DFT results

When La<sub>6</sub>As<sub>2</sub>PS<sub>3</sub> (C2/m, no. 12) is calculated with r²SCAN+rVV10, the mean atomic volume is 27.1 Å3/atom.
When Ga<sub>5</sub>ScAs (Cm, no. 8) is calculated with r²SCAN, the mean atomic volume is 19.9 Å3/atom.